Calculated properties

Compound & Symmetry & Theory & Mean interband ε2 from 800 to 2500 nm \\
\hline
LaPd2Ag & Pmmn & r2SCAN & 26 \\